Ba3Cr2S6 (R-3c) by r²SCAN shifted to the HSE06 gap -> refractive index at long wavelengths 2.49, electronic permittivity 6.18, refractive index at 589 nm 2.74, birefringence at long wavelengths 0.175, birefringence at 589 nm 0.350, onset of direct absorption at 1 per μm 2.31 eV
YSbSe3 (R-3) by r²SCAN+rVV10 shifted to the HSE06 gap -> refractive index at long wavelengths 3.26, electronic permittivity 10.7, refractive index at 589 nm 4.24, birefringence at long wavelengths 0.004, birefringence at 589 nm 0.025, onset of direct absorption at 1 per μm 1.92 eV
Tl₂PbZrS₄ (No. 15) by r²SCAN+rVV10 shifted to the HSE06 gap -> refractive index at long wavelengths 3.01, electronic permittivity 9.07, refractive index at 589 nm 3.44, birefringence at long wavelengths 0.068, birefringence at 589 nm 0.100, onset of direct absorption at 1 per μm 2.40 eV
RbLaPo₂ (No. 166) by r²SCAN shifted to the HSE06 gap + spin-orbit coupling -> refractive index at long wavelengths 2.62, electronic permittivity 6.89, refractive index at 589 nm 3.51, birefringence at long wavelengths 0.214, birefringence at 589 nm 0.728, onset of direct absorption at 1 per μm 1.98 eV
CaBi₂O₄ (No. 74) by r²SCAN shifted to the HSE06 gap + spin-orbit coupling -> refractive index at long wavelengths 2.48, electronic permittivity 6.13, refractive index at 589 nm 2.83, birefringence at long wavelengths 0.102, birefringence at 589 nm 0.250, onset of direct absorption at 1 per μm 2.25 eV
Ba₃MnTi₂O₈ (No. 164) by r²SCAN+U shifted to the HSE06 gap -> refractive index at long wavelengths 1.96, electronic permittivity 3.85, refractive index at 589 nm 2.00, birefringence at long wavelengths 0.087, birefringence at 589 nm 0.092, Abbe number 33
Li₅OsO₆ (No. 12) by r²SCAN shifted to the HSE06 gap -> refractive index at long wavelengths 2.83, electronic permittivity 8.02, birefringence at long wavelengths 0.741, birefringence at 589 nm 2.214, onset of direct absorption at 1 per μm 1.46 eV, calculated onset above band gap 0.09 eV
CuPdF₅ (No. 71) by r²SCAN shifted to the HSE06 gap -> refractive index at long wavelengths 3.08, electronic permittivity 9.46, birefringence at long wavelengths 2.479, birefringence at 589 nm 0.999, onset of direct absorption at 1 per μm 1.75 eV, calculated onset above band gap 0.34 eV
AgRhF6 (P21/c) by r²SCAN shifted to the HSE06 gap -> refractive index at long wavelengths 2.68, electronic permittivity 7.20, birefringence at long wavelengths 0.809, birefringence at 589 nm 1.051, onset of direct absorption at 1 per μm 1.54 eV, calculated onset above band gap 0.00 eV
alpha-AlF3 (R-3c) by r²SCAN shifted to the HSE06 gap -> refractive index at long wavelengths 1.37, electronic permittivity 1.87, refractive index at 589 nm 1.37, birefringence at long wavelengths 0.001, birefringence at 589 nm 0.001, Abbe number 160; vs lab value: refractive index = 1.38 (at 589 nm)
CaMgZn2H8 (P-3) by r²SCAN shifted to the HSE06 gap -> refractive index at long wavelengths 1.94, electronic permittivity 3.78, refractive index at 589 nm 2.01, birefringence at long wavelengths 0.036, birefringence at 589 nm 0.045, Abbe number 21
Li₂O₂ (No. 187) by r²SCAN shifted to the HSE06 gap -> refractive index at long wavelengths 1.64, electronic permittivity 2.69, refractive index at 589 nm 1.66, birefringence at long wavelengths 0.368, birefringence at 589 nm 0.385, Abbe number 56
C₃₀H₄₄S₄ (No. 2) by r²SCAN+rVV10 shifted to the HSE06 gap -> refractive index at long wavelengths 1.79, electronic permittivity 3.21, refractive index at 589 nm 1.86, birefringence at long wavelengths 0.302, birefringence at 589 nm 0.395, Abbe number 14
RbLiCdS₂ (No. 119) by r²SCAN+rVV10 shifted to the HSE06 gap -> refractive index at long wavelengths 2.08, electronic permittivity 4.31, refractive index at 589 nm 2.16, birefringence at long wavelengths 0.029, birefringence at 589 nm 0.031, Abbe number 15
Rb₆SnCl₈ (No. 148) by r²SCAN+rVV10 shifted to the HSE06 gap -> refractive index at long wavelengths 1.69, electronic permittivity 2.84, refractive index at 589 nm 1.72, birefringence at long wavelengths 0.003, birefringence at 589 nm 0.003, Abbe number 26
RaPbBr₄ (No. 123) by r²SCAN shifted to the HSE06 gap + spin-orbit coupling -> refractive index at long wavelengths 2.04, electronic permittivity 4.18, refractive index at 589 nm 2.14, birefringence at long wavelengths 0.019, birefringence at 589 nm 0.030, Abbe number 13